First-principles data

Compound  Symmetry  Case  Functional  Result
hafnon (hafnium silicate)  -  +0.5% uniaxial strain along [001]  DFT (r2SCAN)  E_strain 0.337 meV per atom; stress along the uniaxial loading direction (positive for tension) 1.995 GPa
monoclinic calcium metaniobate  C2/m, #12  +0.5% biaxial strain in the (001) plane  DFT (PBEsol)  E_strain 0.456 meV per atom; avg. in-plane stress (+ = tension) 1.072 GPa
In2Al5As4P3  R3m  -1% biaxial strain in the (0001) plane  DFT (PBEsol)  E_strain 2.267 meV per atom; avg. in-plane stress (+ = tension) -1.587 GPa
trigonal Al3P2Sb  P3m1, #156  -2.4% uniaxial strain along [11-20], other dimensions held  PET-OMAD-S+D3(BJ) (machine-learned potential)  E_strain 4.698 meV per atom; stress along the uniaxial loading direction (positive for tension) -2.842 GPa